First-principles data

At the r²SCAN level, triclinic Na₂Mo₂O₇ (disodium dimolybdate) in #2 shows an energy of formation of -2.16 eV per atom. Experiment gives Na2Mo2O7 (Cmce) a formation enthalpy of -2245.1 kJ/mol (298 K).
According to PET-OMat-S (machine-learned potential), tetragonal Fe₇Pt₃PdNi₃ in #99 (in the unit cell of Fe₇Co₃PdNi₃) has an elastic constant C44 of 193.1 GPa, a Poisson's ratio (Hill average) of 0.334, a longitudinal speed of sound in a polycrystal of 5.924 km/s, a transverse speed of sound in a polycrystal of 2.958 km/s and an elastic Debye temperature of 434.7 K.
At the r²SCAN level, orthorhombic Rh₄AgLi in #47 shows a density of states within about 0.2 eV of the Fermi level of 1.108 states/eV per atom.
According to HSE06, hexagonal Hf₅Al in #189 (in the unit cell of Ti₅Al) has a density of states within about 0.2 eV of the Fermi level of 0.386 states/eV per atom.
According to PBEsol, monoclinic KLiCdO₂ in #12 has a static permittivity of 9.3.
At the r²SCAN level, hexagonal Ti₆NiTe₂ in #189 shows a shear modulus of 68.8 GPa, a Young's modulus of 175 GPa, a Poisson ratio of 0.27, a density of 6.39 g/cm³, a hydrostatic bulk modulus of 128 GPa and a universal anisotropy index of 0.04.
At the r2SCAN+U level, the (001) surface of MnNbO4 in C2/m (ending in O over O and MnO) shows a moment within spheres of topmost atoms (Mn) of 3.33 μB.
According to r²SCAN, ScNiGa2 on 6H-SiC(000-1) has an interface energy of 1.70 J/m².
According to r2SCAN+rVV10, tin-119 Mössbauer spectra of monoclinic AgBi₂SnSe₄ in #10 has an isomer shift against CaSnO3 or SnO2 (Sn) of 3.49 mm/s, a quadrupole splitting (Sn) of 0.31 mm/s, a field gradient Vzz (Sn) of -3.58 ×10²¹ V/m² and a field gradient's asymmetry (Sn) of 0.44.
According to HSE06, monoclinic C₂₁H₁₅FO₂S in #4 has a calculated least direct gap of 3.63 eV and a calculated band gap with spin-orbit coupling of 3.57 eV.
According to r²SCAN, hexagonal InAl₂N₃ in #186 has a calculated least direct gap of 1.72 eV.
At the r²SCAN level, orthorhombic SnSiP₃ in #62 shows a states at Fermi level with spin-orbit coupling of 0.25 per eV per atom.
At the r²SCAN level, monoclinic MnPd₄Te in #12 shows an energy of formation of -0.32 eV per atom.
At the r²SCAN level, tetragonal SrRu₂BP in #107 shows an interband ε2 (3 eV) of 10 and an interband ε2 (5 eV) of 5.9.
According to r²SCAN, tetragonal BaCa₂MgRh in #123 has an interband ε2 (0.5 eV) of 27, an interband ε2 (0.75 eV) of 23, an interband ε2 (1 eV) of 18, an interband ε2 (1.25 eV) of 15, an interband ε2 (1.5 eV) of 13 and an interband ε2 (2 eV) of 11.
At the r²SCAN level, Na2TiF6 in P321 shows a strongest Raman line of 599 cm-1, a strongest Raman line percent of area of 42, a strongest Raman line efficiency of 38 ×10⁻⁹ per cm per sr, a total Raman efficiency of 90 ×10⁻⁹ per cm per sr and a mean electronic permittivity of 2.06.
According to r2SCAN + spin-orbit coupling, CB electrons in rhombohedral RbSmO₂ in #166 has a Seebeck coefficient at 900 K (doping 1e+18 per cm³) of -675 μV/K, a Seebeck coefficient at 900 K (doping 1e+19 per cm³) of -477 μV/K, a Seebeck coefficient at 900 K (doping 1e+20 per cm³) of -282 μV/K and a Seebeck coefficient at 900 K (doping 1e+21 per cm³) of -113 μV/K.
At the r2SCAN+rVV10 level, tetragonal Rb₂TcBr₂Cl₄ in #139 shows a Neel temperature of 25 K, a mean field temperature of 36 K, a Curie Weiss temperature of -63 K, a magnon bandwidth of 8.5 meV, a fastest magnon speed of 6.5 km/s and a slowest magnon speed of 3.1 km/s.
At the r²SCAN level, K2SrF6 in P-1 shows a calculated least direct gap of 2.22 eV.
At the HSE06 level, orthorhombic In₂VO₄(AsO₄) in #59 shows a calculated least direct gap of 4.06 eV.
At the r²SCAN level, tetragonal BaYIn in #129 shows an interband ε2 (3 eV) of 9.0 and an interband ε2 (5 eV) of 5.1.
According to PBEsol, monoclinic LaYTe₂F₂ in #10 has a transverse speed of sound in a polycrystal of 1.710 km/s and an elastic Debye temperature of 194.5 K.
According to r2SCAN shifted to the HSE06 gap, trigonal Sr₃MgTa₂O₉ (strontium magnesium tantalate) in #164 has a refractive index at 589 nm (across c) of 2.02 and a refractive index at 589 nm (along c) of 2.00.
At the r2SCAN+rVV10 level, a-Si₆₅H₃₅ (at.%, ρ = 1.802 g/cm³) (remark: a learned potential made the glass) shows a Young's modulus of 55.728 GPa, a mean coordination of 3.984, a mean bond length of 2.358 Å, a formation energy of 0.193 eV/atom and a pressure of -0.529 GPa.